Calculated properties

Compound	Space group	Functional	Result	expt.
Mo2Er5O12	C2, #5	r2SCAN+U shifted to the HSE06 gap	n_c(589 nm) 2.14; n(589 nm) nearly ⊥ bc 2.35; refractive index n at 3° from [010] (λ = 589 nm) 3.16	-
AgLuSe2	P2_12_12_1, #19	r2SCAN shifted to the HSE06 gap	index of refraction along a at a wavelength of 589 nm 2.92; refractive index at 589 nm for light polarized along b 3.03; n_c(589 nm) 2.99	-
Cu2AgLiBr4	I-42m, #121	r2SCAN+rVV10 shifted to the HSE06 gap	refractive index for 589 nm light polarised normal to the c axis 2.03; n_c(589 nm) 2.01	-
Ga2SbOCl7	P2_1/m, #11	r2SCAN+rVV10 shifted to the HSE06 gap	n (λ = 589 nm, E at 20° to a) 1.83; refractive index at 589 nm for light polarized along b 1.87; refractive index at 589 nm at 47° to the c axis 1.87	-
C2H7AsO2	C2/c, #15	r2SCAN+rVV10 shifted to the HSE06 gap	refractive index at 589 nm for light polarized along b 1.61; n (λ = 589 nm, E at 7° to a) 1.63; 589 nm index of refraction with vibration direction nearly normal to (001) 1.65	-
C11H8BrN3O	P-1	r2SCAN+rVV10 shifted to the HSE06 gap	refractive index n at 20° from [010] (λ = 589 nm) 1.56; n (λ = 589 nm, E at 19° to a) 1.97; refractive index at 589 nm at 21° to the c axis 2.28	-
Li3Ba2USe6	C2/m	r2SCAN+rVV10 shifted to the HSE06 gap	refractive index at 589 nm for light polarized along b 2.62; n(589 nm) nearly ⊥ bc 2.62; refractive index at 589 nm at 10° to the c axis 2.67	-
EuIr4In2Ge4	I-42m	r2SCAN shifted to the HSE06 gap	refractive index for 589 nm light polarised normal to the c axis 4.35; n_c(589 nm) 3.98	-
TlK3I4	I4/mmm, #139	r2SCAN+rVV10 shifted to the HSE06 gap	refractive index for 589 nm light polarised normal to the c axis 2.00; n_c(589 nm) 1.95	-
FePO4 (iron phosphate)	P2_1/c, #14	r2SCAN+U shifted to the HSE06 gap	589 nm index of refraction with vibration direction nearly normal to (001) 1.59; refractive index at 589 nm for light polarized along b 1.60; n (λ = 589 nm, E at 7° to a) 1.60	FePO4 (phase not stated): refractive index = 1.75 (at 589 nm, middle principal value)
RuZn3K2F12	R-3m, #166	r2SCAN shifted to the HSE06 gap	refractive index for 589 nm light polarised normal to the c axis 1.50; n_c(589 nm) 1.51	-
IrLa6O12	R-3, #148	r2SCAN shifted to the HSE06 gap	refractive index for 589 nm light polarised normal to the c axis 2.37; n_c(589 nm) 2.32	-
LiSiON	Pca21	r2SCAN shifted to the HSE06 gap	index of refraction along a at a wavelength of 589 nm 1.78; refractive index at 589 nm for light polarized along b 1.76; n_c(589 nm) 1.80	-
PaBi2NaS6	R3, #146	r2SCAN shifted to the HSE06 gap+SOC	refractive index for 589 nm light polarised normal to the c axis 3.53; n_c(589 nm) 3.47	-
MnZrB2O6	R-3, #148	r2SCAN+U shifted to the HSE06 gap	refractive index for 589 nm light polarised normal to the c axis 1.91; n_c(589 nm) 1.85	-
tetragonal dysprosium niobate	-	r2SCAN shifted to the HSE06 gap	refractive index for 589 nm light polarised normal to the c axis 2.16; n_c(589 nm) 2.07	-